* GaAl2Te3 (C2/m): r²SCAN+rVV10 volume of the unit cell (Z = 4) 749.5 Å³, volume per atom 31.23 Å³
* CBr2Se4 (Pna2_1): rVV10 volume of the unit cell (28 atoms) 755.4 Å³
* K (potassium) (Im-3m): r²SCAN, at 300 K with vibrations volume of the unit cell 160.8 Å³, number of atoms in the cell 2
* AgBiS2 (silver bismuth sulfide) (Fd-3m): r²SCAN+D4 volume of the unit cell (64 atoms) 1409 Å³, volume per atom 22.02 Å³
* Al2CoFe7Si6 (R-3m): r2SCAN volume of the unit cell (hexagonal axes) 496.8 Å³, number of atoms in the cell 48
* L12 PtNi3 (Pm-3m): PBE volume of the unit cell 48.80 Å³, number of atoms in the cell 4
* W2Fe3P (P63/mmc): r2SCAN volume of the unit cell 149.3 Å³, number of formula units Z 2
* YCsTe3O8 (R-3): BLYP volume of the unit cell (hexagonal axes) 1509 Å³, number of formula units Z 6
* FeZn2O3 (C2/c): PBE+U volume of the unit cell (24 atoms) 248.4 Å³
* Cd2HgO3 (R-3m): r2SCAN volume of the unit cell (hexagonal axes) 271.6 Å³, number of atoms in the cell 18
* MnMgGe (Pnma): r2SCAN volume of the unit cell (Z = 4) 209.9 Å³
* Hf2Te (P4/nmm): r2SCAN volume of the unit cell (Z = 2) 152.4 Å³